Simulation summary

1. Al16Ru7Sc6 [Fm-3m]: r²SCAN colour CIELAB (L*) 76, colour CIELAB (a*) -2, colour CIELAB (b*) 7, colour CIELAB (C*) 8
2. F9K3Mn2Zn [P-3m1]: r2SCAN+U distance to the next valence band of its spin 0.00 eV
3. NaPSn [P3m1]: r2SCAN+rVV10 electron mass (in the ab plane) 0.25 m_e, electron mass (along c) 0.44 m_e
4. Al9Mo2Ti [Fmmm]: HISS lowest optical phonon at the zone centre (negative if imaginary) 131.6 cm⁻¹
5. SiC2N4(100)/CdAs2O6(10-12): r2SCAN+rVV10 shortest distance across 1.59 Å
6. ordered InSb0.75As0.25 [P-43m]: GW (G0W0@HSE06) calculated band gap 0.25 eV
7. GeSiC [P3m1], at 6 GPa: GFN1-xTB (tight binding) lowest optical phonon at the zone centre (negative if imaginary) -28.48 cm⁻¹
8. TaNb5Mo4 [P4/mmm]: r²SCAN resistivity times mean free path along worst axis 9.91 ×10⁻¹⁶ Ω m²
9. AgCu2Ni3 [P-3m1]: PBEsol volume 11.7 Å³/atom
10. Ba2MgNpO6 [Fm-3m]: HSE06 calculated band gap 4.11 eV
11. ordered Mg0.75Zn0.25In3 [P4/mmm]: r²SCAN states at the Fermi level per eV per atom of its element (Zn 3d) 0.006, states at the Fermi level per eV per atom of its element (In 5s) 0.11, states at the Fermi level per eV per atom of its element (In 5p) 0.29
12. MnNa2O6Os [I4/m]: r2SCAN+U states at the Fermi level 0.25 per eV per atom
13. stannite BeCu2S4Sn: r²SCAN band gap's slope at 300 K (by vibrations at a fixed lattice) -0.12 meV/K, band gap's zero point shift (by vibrations at a fixed lattice) -56 meV, band gap's shift at 300 K (by vibrations at a fixed lattice) -71 meV
14. Ge3IrSr [I4mm]: PBEsol+SOC superconducting gap 0.035 meV, London penetration depth 60 nm, coherence length 2500 nm, Sommerfeld coefficient with phonon enhancement 5.5 mJ/(K² mol of formula units), states of both spins at Fermi level 0.33 per eV per atom, plasma energy 3.9 eV
15. ScSi on a Si(111) substrate, with interfacial P: r2SCAN with HSE06 band edges (remark: this method failed a lab check: a barrier's change on adding atoms) electron barrier 0.339 eV, hole barrier 0.780 eV
16. Fe3Hf2Si4 [Cmce]: r2SCAN+SOC spin magnetisation 0.39 T
17. In2Sc2Zn15 [R-3m]: r²SCAN interband ε2 (3 eV) 24, interband ε2 (5 eV) 4.0
18. HfNb2P(010) [Cmcm], 9.8 Å thick: r²SCAN density of states within about 0.2 eV of the Fermi level 0.783 states/eV per atom
19. C13H9Cu2N3O4 [Pc]: r2SCAN+rVV10 electron effective mass 2.50 m_e
20. Fr3MnH6 [Fm-3m]: r²SCAN plasma frequency 1.86 eV, rms Fermi velocity 3.68 ×10⁵ m/s, resistivity times mean free path 54.4 ×10⁻¹⁶ Ω m², spin polarisation of current 99 %
21. SSe3Te2Zr3 [P3m1]: HSE06+D3(BJ) formation energy -1.42 eV/atom
22. Sr6NiRu2O12 [C2/m]: HSE06 electronic permittivity 4.97, refractive index 2.23, birefringence 0.172, reflectance below the gap 0.145, electronic polarisability 39.1 Å³ per formula unit
23. AlC3V4 MAX phase [P6_3/mmc]: r²SCAN elastic constant (C11) 484 GPa, elastic constant (C12) 117 GPa, elastic constant (C13) 119 GPa, elastic constant (C33) 418 GPa, elastic constant (C44) 182 GPa
24. Al2O3-doped HfO2 glass (5.8 mol% Al2O3): r2SCAN+rVV10 (remark: a learned potential made the glass) harmonic heat capacity (500 K) 0.337 J/(g K), harmonic heat capacity (600 K) 0.349 J/(g K)
25. GaVO4 [C2/m]: r²SCAN static dielectric constant 36.9
26. CuMg3Pt3Zn2 [P-62m]: r²SCAN mean Bader charge (Mg) 1.60 e, mean Bader charge (Pt) -1.50 e, mean Bader charge (Cu) -0.78 e, mean Bader charge (Zn) 0.24 e
27. Cl6KNaTe [P312]: r2SCAN+rVV10 shifted to the HSE06 gap refractive index at long wavelengths 1.91, electronic permittivity 3.64, refractive index at 589 nm 2.00, birefringence at long wavelengths 0.009, birefringence at 589 nm 0.011, Abbe number 12
28. BeAl2O4(100)/MoSe2(0001), coincidence cell 2: r2SCAN+rVV10 work of separation 0.536 J/m², shortest distance across 2.62 Å, interface dipole 1.06 eV
29. MgNi6Pr12 [Im-3]: anisotropic Eliashberg theory in r2SCAN superconducting temperature by anisotropic Eliashberg theory in r2SCAN, with any correction for spin-orbit coupling 1.5 K
30. HgTe3Zn2 [Imm2]: r2SCAN+rVV10 binding energy of a hydrogen-like donor 5.6 meV, orbital radius of a hydrogen-like donor 95.3 Å, static permittivity that screens a point charge 13.5
31. Ag2MnSiSe4 [Pmn21]: HSE06 calculated band gap 2.01 eV
32. SrGaGe [P63/mmc]: r²SCAN unscreened plasma energy of free electrons 2.86 eV, least unscreened plasma energy over polarisations 2.47 eV, lowest plasmon 12.90 eV, sunlight absorbed by an opaque piece 53 %, width of hyperbolic range 0.23 eV